Calculated properties

compound & space group & system & theory & remark & result \\
\hline
amorphous Y0.8Ga0.2O1.5/GaN insulator-semiconductor interface & - & - & r²SCAN with hybrid band edges & a learned potential made the glass; this method failed a lab check: barrier for electrons & electron barrier 1.218 eV \\
InMnO6Te & No. 7 & - & r²SCAN+U & - & field gradient Vzz (Mn) 7.24 ×10²¹ V/m²; field gradient's asymmetry (Mn) 0.22; quadrupole coupling size (Mn) 57.8 MHz; highest NQR line (Mn) 17.2 MHz; field gradient Vzz (In) 6.28 ×10²¹ V/m²; field gradient's asymmetry (In) 0.60 \\
Ba2F2O2Zn & No. 139 & - & r²SCAN & - & mean Bader basin volume (Ba) 23.8 Å³; mean Bader basin volume (Zn) 9.3 Å³; mean Bader basin volume (O) 12.6 Å³; mean Bader basin volume (F) 16.3 Å³ \\
BaF6MoTl & No. 163 & - & r²SCAN+U & - & mean electron effective mass 0.80 m_e \\
Ca3OSe2 & No. 15 & - & HSE06 & - & calculated band gap 3.83 eV \\
As2CoY & No. 129 & - & r²SCAN+SOC & - & orbital moments (spins along a, Co) 0.020 μB \\
TaNi7 & Fm-3m & - & EAM (force field) & - & bulk modulus 197 GPa \\
INTh & No. 129 & Mn(Th) & r²SCAN+rVV10 with HSE06 band edges & further charges may be stable & transition level above valence band (+1/0) 0.39 eV; transition level below conduction band (+1/0) 3.32 eV; transition level above valence band (0/-1) 0.56 eV; transition level below conduction band (0/-1) 3.15 eV; transition level above valence band (-1/-2) 2.79 eV; transition level below conduction band (-1/-2) 0.93 eV \\
BiBr6InNa2 & No. 146 & - & r²SCAN shifted to the HSE06 gap+SOC & - & refractive index at long wavelengths 2.16; electronic permittivity 4.65; refractive index at 589 nm 2.57; birefringence at long wavelengths 0.009; birefringence at 589 nm 0.025; onset of direct absorption at 1 per μm 1.93 eV \\
Br8Li6Zn & No. 225 & - & r²SCAN shifted to the HSE06 gap & - & refractive index at long wavelengths 1.84; electronic permittivity 3.39; refractive index at 589 nm 1.87; Abbe number 36; onset of direct absorption at 1 per μm 4.80 eV; calculated onset above band gap 0.12 eV \\
(110)-oriented AsFe2Ni surface & No. 82 & film thickness 12.9 Å & PBEsol+DMFT & - & largest lasting moment of a d shell in the paramagnet 2.219 μB; largest instantaneous moment of a d shell 2.579 μB \\
Al3Cu2Hf3Ni & No. 189 & - & r²SCAN & metallic, and in good metals electrons carry most of the heat & bulk over shear modulus 1.75; longitudinal sound speed 5.27 km/s; transverse sound speed 3.01 km/s; mean sound speed 3.34 km/s; Debye temperature 396 K; minimum lattice thermal conductivity 1.0 W/(m K) \\
Ca2CrO4 & No. 33 & - & r²SCAN+U & - & nearest neighbours (Cr–O) 1.77 Å; nearest neighbours (Ca–O) 2.24 Å \\
C10H20N2O6 & No. 14 & - & r²SCAN+rVV10 & - & elastic constant (C46) -6.3 GPa \\
CuMnBr5 & C2/c & - & r²SCAN+U+rVV10 & - & calculated band gap 0.00 eV \\
AtBr3K4 & No. 65 & - & r²SCAN+rVV10 shifted to the HSE06 gap & - & refractive index at long wavelengths 1.67; electronic permittivity 2.81; refractive index at 589 nm 1.71; birefringence at long wavelengths 0.002; birefringence at 589 nm 0.003; Abbe number 30 \\
LaOSbSe2 & No. 129 & - & r²SCAN+rVV10 & - & sunlight absorbed by an opaque piece 51 %; width of hyperbolic range 0.16 eV; mean interband ε2 from 800 to 2500 nm 29 \\
L12 Rh3Ti & - & T = 300 K & r²SCAN & - & median free path (heat carriers) 24 nm; median speed (heat carriers) 2.1 km/s; median lifetime (heat carriers) 12 ps \\
F8LaLi2Pu & No. 82 & - & r²SCAN shifted to the HSE06 gap & - & refractive index at long wavelengths 1.51; electronic permittivity 2.28; refractive index at 589 nm 1.52; birefringence at long wavelengths 0.025; birefringence at 589 nm 0.026; Abbe number 86 \\
TlCrF4 & C2/c & - & r²SCAN+U & - & mean electron effective mass 1.70 m_e \\
Eu4I6O & No. 186 & - & r²SCAN+rVV10 & - & gap slope with pressure -57.7 meV/GPa; calculated gap slope with log volume 1.78 eV; calculated least direct gap slope with log volume 1.75 eV; log moment slope with log volume 0.00; hydrostatic bulk modulus 30.8 GPa \\
Mn5Si3-type Nb5Si3 & - & Co(Si), 1 of 12 replaced & optB88-vdW & - & density of states within about 0.4 eV of the Fermi level 0.727 states/eV per atom \\
Ba12Ca6Sr & No. 148 & - & r²SCAN & - & site moments (Sr) -0.15 μB; site moments (Ca) 0.05 μB \\
CSe2 & No. 64 & P = 1.5 GPa & HSE06 & - & calculated band gap 2.14 eV \\